Computed values

compound & symmetry & functional & result \\
\hline
Zr10CuSn7 & P-31m & r2SCAN & energy above the hull (EAH) 0.0 meV atom⁻¹; cohesive energy (E_coh) 5.28 eV atom⁻¹; density of states at the Fermi level 0.56 per eV per atom; Sommerfeld parameter γ from the bare DOS at EF 23.8 mJ/(mol K²); ρ 7.68 g/cm^3; E_form (SOC) -0.640 eV atom⁻¹ \\
Li4Zn2F9 & P-3c1, trigonal & r2SCAN & energy above the hull (EAH) 29 meV atom⁻¹; cohesive energy (E_coh) 3.85 eV atom⁻¹; density of states at the Fermi level 0.57 per eV per atom; Sommerfeld parameter γ from the bare DOS at EF 20.1 mJ/(mol K²); ρ 3.71 g/cm^3 \\
RbUSe2 & P63/mmc, hexagonal & r2SCAN+rVV10 & energy above the hull (EAH) 0.0 meV atom⁻¹; cohesive energy (E_coh) 4.67 eV atom⁻¹; density of states at the Fermi level 0.09 per eV per atom; Sommerfeld parameter γ from the bare DOS at EF 0.84 mJ/(mol K²); ρ 6.30 g/cm^3; E_form (SOC) -1.589 eV atom⁻¹ \\
Ni5ZnGa4 & P4/mmm, tetragonal & r2SCAN & energy above the hull (EAH) 34 meV atom⁻¹; cohesive energy (E_coh) 3.95 eV atom⁻¹; density of states at the Fermi level 0.44 per eV per atom; Sommerfeld parameter γ from the bare DOS at EF 10.3 mJ/(mol K²); ρ 8.93 g/cm^3 \\
Cs2Sc2Bi2S & I4/mmm & r2SCAN+rVV10 & energy above the hull (EAH) 0.0 meV atom⁻¹; cohesive energy (E_coh) 3.76 eV atom⁻¹; density of states at the Fermi level 0.25 per eV per atom; Sommerfeld parameter γ from the bare DOS at EF 4.20 mJ/(mol K²); ρ 5.54 g/cm^3; E_form (SOC) -1.165 eV atom⁻¹ \\
Sr2Zn3AlSn4 & P-4m2, tetragonal & r2SCAN & energy above the hull (EAH) 20 meV atom⁻¹; cohesive energy (E_coh) 2.83 eV atom⁻¹; density of states at the Fermi level 0.18 per eV per atom; Sommerfeld parameter γ from the bare DOS at EF 4.2 mJ/(mol K²); ρ 5.85 g/cm^3; E_form (SOC) -0.371 eV atom⁻¹ \\
InIr4Te8 & F-43m, cubic & r2SCAN+rVV10 & energy above the hull (EAH) 80 meV atom⁻¹; cohesive energy (E_coh) 4.35 eV atom⁻¹; density of states at the Fermi level 0.83 per eV per atom; Sommerfeld parameter γ from the bare DOS at EF 25.3 mJ/(mol K²); ρ 8.72 g/cm^3; E_form (SOC) -0.270 eV atom⁻¹ \\
HfMn5 & F-43m, cubic & r2SCAN & energy above the hull (EAH) 86 meV atom⁻¹; cohesive energy (E_coh) 3.76 eV atom⁻¹; density of states at the Fermi level 0.67 per eV per atom; Sommerfeld parameter γ from the bare DOS at EF 9.42 mJ/(mol K²); ρ 8.71 g/cm^3; E_form (SOC) -0.011 eV atom⁻¹ \\